{"formula": "Ca3B2N4", "sg": "Pnnm", "case": "Pm on Ca's site, site 2a at 0 0 0, in the growth that favours it most", "xc": "r2SCAN with HSE06 band edges", "remark": "further charges may be stable", "formation energy (charge +1, Fermi level at VBM) [eV]": -1.90, "formation energy (charge 0, Fermi level at VBM) [eV]": 1.14, "formation energy (charge -1, Fermi level at VBM) [eV]": 4.99}
{"formula": "InTm₂Na₃Se₆", "sg": "C2/m", "case": "Eu_Na, site 4g at 0 0.33 0, in the growth that favours it most", "xc": "r2SCAN+rVV10 with HSE06 band edges", "remark": "further charges may be stable", "formation energy (charge +3, Fermi level at VBM) [eV]": -0.73, "formation energy (charge +2, Fermi level at VBM) [eV]": -1.68, "formation energy (charge +1, Fermi level at VBM) [eV]": -1.11, "formation energy (charge 0, Fermi level at VBM) [eV]": 1.00}